First-principles data

[r2SCAN meta-GGA] TaNb2Mn9 (#166): average net Bader charge per Ta atom = 0.81 e, average net Bader charge per Nb atom = 0.73 e, average net Bader charge per Mn atom = -0.25 e
[r2SCAN with HSE06 band edges] W2B/diamond (110) Schottky contact (remark: this method failed its lab check): Schottky barrier Φn = 4.16 eV, Schottky barrier Φp = 1.13 eV
[r2SCAN+U] RbV(HPO3)2 (#36): centroid of the Rb-projected phonon DOS = 81 1/cm, centroid of the V-projected phonon DOS = 297 1/cm, centroid of the H-projected phonon DOS = 1476 1/cm, centroid of the P-projected phonon DOS = 586 1/cm, centroid of the O-projected phonon DOS = 479 1/cm
[r2SCAN with HSE06 band edges] corundum-type Mg4Ta2O9, Li_Mg center, Wyckoff 4d, x = 1/3, y = 2/3, z = 0.31: ZPL energy for electron capture by the 0 charge state = 4.51 eV, structural relaxation energy after a defect of charge 0 captures an electron = 1.51 eV, mean energy of the phonons coupled to electron capture by a center of charge 0 = 62 meV, S (Huang–Rhys, lower bound) for e⁻ capture at q = 0 = 24.2, classical ΔEb for nonradiative electron capture at charge 0 = 1.50 eV, peak photon energy emitted if electron capture by the 0 charge state is radiative = 3.01 eV
[r2SCAN+rVV10] C4H4Ag2O4S (#14): effective mass of holes at 7° to the ab-plane normal = 1.4 m₀, hole effective mass along b = 5.8 m₀, hole effective mass at 7° from the a axis = 6.5 m₀
[r2SCAN meta-GGA] Pd7Pt5 (#8): bulk resistivity times mean free path along the axis where the product is largest = 7.68 ×10⁻¹⁶ Ω m², spin polarization of the current = 1 %
[HSE06 hybrid DFT] KNaZnSe2 (C2/c), (001) surface, 5.4 Å film: surface ionization potential = 5.15 eV
[r2SCAN meta-GGA] Cu2BeSiSe4 (#121): mass density = 5.06 g/cc, energy above the convex hull of competing phases = 37 meV atom⁻¹, cohesive energy = 3.77 eV atom⁻¹
[HSE06 hybrid DFT] C10H8Br4CdN2 (#14), (11-2) surface, top layer H (out of C5H4Br), then CH (out of C3NH2), CBr (out of CdC4H2Br2), C (out of C3NH2), C2H (out of C5H4Br), N, HBr (out of HBr2) and Cd, from the bulk band edges: surface ionization potential = 6.90 eV
[r2SCAN, from the Fermi surface] TiNb4Mo3 (#123): ⟨ωp⟩ = 6.22 eV
[r2SCAN meta-GGA] YPt3Zn2 (#191): bulk resistivity times mean free path along the axis where the product is largest = 19.4 ×10⁻¹⁶ Ω m²
[HSE06 hybrid DFT] zincblende aluminium arsenide, migration of the S interstitial, neutral charge state: migration energy for three-dimensional diffusion = 0.92 eV
[r2SCAN+rVV10] HfO2-La2O3 glass (molar ratio 67.5:32.5) (remark: a learned potential made the glass): isochoric specific heat capacity from harmonic phonons at 500 K = 0.336 J/g·K, isochoric specific heat capacity from harmonic phonons at 600 K = 0.345 J/g·K
[r2SCAN+rVV10] Y3ScO6 (#148), (11-23) surface: surface energy = 1.57 J/m2
[r2SCAN meta-GGA] La4RhPt2 (#12): Re εr at 633 nm wavelength = 0.61, dielectric loss factor ε″ at 633 nm wavelength = 15
[r2SCAN+rVV10] BaGeP (#51): unscreened Drude ħω_p = 3.67 eV, lowest bare plasma energy over all polarisations = 2.49 eV, position of the lowest plasmon resonance = 11.57 eV, solar absorptance αs (opaque) = 60 %, light transmittance τv of a 10 nm layer = 48 %, width of the photon-energy range with hyperbolic dispersion = 0.00 eV